Calculated properties

When Au3BiTe4 [No. 12] is calculated with PET-OMat-S (machine-learned potential), the unit cell volume is 450.0 Å³, the number of atoms in the cell is 16 and the volume per atom is 28.12 Å³.
We ran r²SCAN+rVV10 on W4B4Se11S [No. 164] and found that its unit cell volume is 747.6 Å³ and its number of formula units Z is 2.
We ran DFT (LDA) on SiO2 [C2] and found that its unit cell volume (24 atoms) is 396.5 Å³ and its volume per atom is 16.52 Å³.
When Mo6RhPd [No. 200] is calculated with MACE-MPA-0 (machine-learned potential), the cell volume V is 124.4 Å³ and the number of formula units Z is 1.
We ran r²SCAN+U on MnHfSb2O8 [No. 65] and found that its unit cell volume is 289.2 Å³, its number of atoms in the cell is 24 and its volume per atom is 12.05 Å³.
When FeVF6 [No. 148] is calculated with DFT-r2SCAN, the conventional cell volume (hexagonal axes) is 303.6 Å³ and the number of atoms in the cell is 24.
We ran DFT-r2SCAN on MgTi2O2(PO4)2 [No. 14] and found that its volume of the conventional unit cell is 347.4 Å³ and its number of formula units Z is 2.
We ran DFT-r2SCAN on HZO [No. 59] and found that its conventional cell volume (12 atoms) is 134.4 Å³ and its volume per atom is 11.20 Å³.